Simulation summary

Sn5Si9 [Imm2] by GFN1-xTB (tight binding) => unit cell volume (28 atoms) 715.8 Å³
MoNb6TaC4 [P3m1, No. 156] by GGA-PBEsol => cell volume 163.1 Å³, number of atoms in the cell 12
NaCl-type plutonium monoarsenide by HSE12s => cell volume V (Z = 4) 209.0 Å³, volume per atom 26.12 Å³
rock-salt YS [Fm-3m] by LAK => cell volume V 174.1 Å³, number of formula units Z 4
Sc5Si4 [Pnma] by r²SCAN => unit cell volume 682.6 Å³, number of atoms in the cell 36
In2ZnSeS2 [P3m1, No. 156] by r²SCAN+rVV10 => volume of the conventional unit cell 152.3 Å³, number of formula units Z 1
PdMgTe [F-43m, No. 216] by r²SCAN => unit-cell volume (Z = 4) 257.4 Å³
KZnScTe3 [Cmcm] by r²SCAN+rVV10 => unit-cell volume 728.9 Å³, number of formula units Z 4, volume per atom 30.37 Å³